ScBe2Ge2 [P-3m1] / DFT-r2SCAN / density 4.38 g/cm³ / cohesive energy 4.13 eV/atom / states at Fermi level 0.324 per eV per atom
MnHfF6 [Fm-3m] / DFT-r2SCAN / density 4.17 g/cm³ / energy above competing phases -2 meV/atom / cohesive energy 5.49 eV/atom [lab value: density 4.25 g/cm³ (X-ray density, X-ray powder diffraction)]
1H-CaAlSi [P-6m2] / BEEF-vdW / density 2.35 g/cm³ / states at Fermi level 0.35 per eV per atom
AgBe3ScS5 [R3m] / DFT-r2SCAN / density 3.36 g/cm³ / energy above competing phases 34 meV/atom / cohesive energy 4.58 eV/atom
LiGe2N3 [Cmc21] / DFT-r2SCAN / density 4.90 g/cm³ / energy above competing phases 39 meV/atom / cohesive energy 4.36 eV/atom
RaAg2GeSe4 [I222] / r2SCAN+rVV10 / density 6.30 g/cm³ / energy above competing phases -19 meV/atom / cohesive energy 3.68 eV/atom
URh2GaGe [P4/nmm] / DFT-r2SCAN / density 10.96 g/cm³ / energy above competing phases 19 meV/atom / cohesive energy 5.33 eV/atom / states at Fermi level 0.77 per eV per atom
RbAu(IO3)4 [P1] / DFT-r2SCAN / density 5.28 g/cm³ / energy above competing phases -6 meV/atom / cohesive energy 2.86 eV/atom
CsAlSe2 [C2/c] / r2SCAN+rVV10 / density 3.97 g/cm³ / energy above competing phases -99 meV/atom / cohesive energy 3.87 eV/atom
Ba4Zr5O8N4 [I4/mmm] / r2SCAN+rVV10 / density 6.16 g/cm³ / energy above competing phases -25 meV/atom / cohesive energy 6.81 eV/atom
Si5N7 [P-6] / DFT-r2SCAN / density 3.24 g/cm³ / cohesive energy 5.94 eV/atom
Hf2GeO6 [C2/c] / DFT-r2SCAN / density 9.21 g/cm³ / energy above competing phases 81 meV/atom / cohesive energy 6.81 eV/atom
ScW3Re2B4 [Pmmm] / DFT-r2SCAN / density 14.59 g/cm³ / cohesive energy 7.20 eV/atom / states at Fermi level 0.398 per eV per atom
YbNiSn [Pnma] / DFT-r2SCAN / density 9.68 g/cm³ / energy above competing phases -53 meV/atom / cohesive energy 3.90 eV/atom / states at Fermi level 1.00 per eV per atom
YZrF7 [P42nm] / DFT-r2SCAN / density 3.73 g/cm³ / energy above competing phases 33 meV/atom / cohesive energy 5.98 eV/atom
SrTl5 [Cmmm] / DFT-PBEsol / density 10.66 g/cm³ / states at Fermi level 0.41 per eV per atom
Zr6FeAl2 [P-62m] / DFT-PBEsol / density 6.22 g/cm³ / states at Fermi level 1.21 per eV per atom
NdGdO3 [Cmc21] / DFT-r2SCAN / density 7.64 g/cm³ / energy above competing phases 30 meV/atom
olivine-type Mn2SiS4 / DFT-r2SCAN / density 3.21 g/cm³ / energy above competing phases -5 meV/atom / cohesive energy 4.25 eV/atom [lab value: Mn2SiS4 (phase not stated): density 3.11 g/cm³ (orthorhombic)]
2H delafossite AuAlO2 / DFT-r2SCAN / density 9.55 g/cm³ / energy above competing phases 14 meV/atom / cohesive energy 5.26 eV/atom
TlPbI3 [Cmcm] / DFT-PBE / density 6.03 g/cm³ / energy above competing phases 11 meV/atom / cohesive energy 2.44 eV/atom [lab value: density 6.6 g/cm³ (measured density)]
Cs4Ba3Mg10P10 [Immm] / LAK / density 3.38 g/cm³ / energy above competing phases 37 meV/atom
Na3CoH6 [Fm-3m] / DFT-r2SCAN / density 2.28 g/cm³ / energy above competing phases 20 meV/atom / cohesive energy 2.49 eV/atom
Sr3CuZnSb3 [R3] / DFT-PBE / density 5.13 g/cm³ / energy above competing phases 51 meV/atom / cohesive energy 2.94 eV/atom / states at Fermi level 0.15 per eV per atom